Calculated properties

According to DFT (LDA), Sn₄Ni₃ (C2/m) has a volume of the unit cell of 238.1 Å³ and a number of atoms in the cell of 14.

According to r2SCAN+rVV10, La₂Cs₃Cl₉ (P3̄m1) has a conventional cell volume (Z = 1) of 485.7 Å³.

At the DFT (r2SCAN) level, Li3Pm2YS6 (C2/m) shows a volume of the conventional unit cell (24 atoms) of 512.9 Å³.

At the hybrid DFT (HSE06) level, Ni6Ga2O9 (P-31m) shows a unit cell volume of 161.8 Å³ and a number of formula units Z of 1.